First-principles data

According to N12, Sn₂PbCdSe₄ (space group Cmmm, #65) has a unit cell volume of 419.0 Å³ and a number of atoms in the cell of 16.
At the PET-OMat-S (machine-learned potential) level, La₃YAu₄Pb₄ (space group C2/m, #12) shows a unit cell volume of 654.8 Å³ and a number of formula units Z of 2.
At the hybrid DFT (HSE06) level, PdAg₅ (space group Cmmm, #65) shows a unit cell volume (Z = 2) of 206.2 Å³.
At the DFT (r2SCAN) level, hcp elemental gallium (space group P6₃/mmc, #194) shows a unit cell volume (2 atoms) of 35.98 Å³ and a volume per atom of 17.99 Å³.
At the DFT-PBE level, Na₂CdSn (space group P6₃/mmc, #194) shows a unit cell volume of 226.3 Å³ and a number of atoms in the cell of 8.
At the DFT (r2SCAN) level, RbSc₄S₆ (space group C2/m, #12) shows a unit cell volume (Z = 4) of 993.5 Å³.
According to DFT-PBEsol, WNb (space group R3, #146) has a unit cell volume (hexagonal axes, 24 atoms) of 404.8 Å³ and a volume per atom of 16.86 Å³.
At the PET-MAD-S 1.6 (machine-learned potential) level, BiPTe2S4 (space group P1) shows a unit cell volume of 241.1 Å³, a number of atoms in the cell of 8 and a volume per atom of 30.14 Å³.
According to r2SCAN+U, NaLi2FeF6 (space group Fm-3m) has a unit cell volume (40 atoms) of 528.0 Å³ and a volume per atom of 13.20 Å³.
According to PBE+U, NiV2O6 (space group P-1) has a unit cell volume (Z = 3) of 308.9 Å³ and a volume per atom of 11.44 Å³.
At the DFT (r2SCAN) level, YAl₄N₅ (space group Pmn2₁, #31) shows a unit cell volume of 902.4 Å³ and a number of formula units Z of 8.
At the PET-OMat-S (machine-learned potential) level, Sn₈STe₇ (space group Pmmm, #47) shows a unit cell volume of 510.3 Å³, a number of formula units Z of 1 and a volume per atom of 31.89 Å³.